- MgMn8Si10O30 [#1]: r2SCAN+U mean atoms-in-molecules (AIM) charge on Mg 1.78 e, mean atoms-in-molecules (AIM) charge on Mn 1.66 e, mean atoms-in-molecules (AIM) charge on Si 3.33 e, mean atoms-in-molecules (AIM) charge on O -1.61 e
- C10H20N2O8 [#7]: r2SCAN+rVV10 mean atoms-in-molecules (AIM) charge on C 0.67 e, mean atoms-in-molecules (AIM) charge on H 0.28 e, mean atoms-in-molecules (AIM) charge on O -1.25 e, mean atoms-in-molecules (AIM) charge on N -1.14 e
- Ba6N3H2I [P-3m1]: r2SCAN+rVV10 mean atoms-in-molecules (AIM) charge on Ba 1.31 e, mean atoms-in-molecules (AIM) charge on N -1.84 e, mean atoms-in-molecules (AIM) charge on H -0.77 e, mean atoms-in-molecules (AIM) charge on I -0.78 e
- TlCaMnBr5 [#15]: r2SCAN+U+rVV10 mean atoms-in-molecules (AIM) charge on Tl 0.73 e, mean atoms-in-molecules (AIM) charge on Ca 1.57 e, mean atoms-in-molecules (AIM) charge on Mn 1.32 e, mean atoms-in-molecules (AIM) charge on Br -0.72 e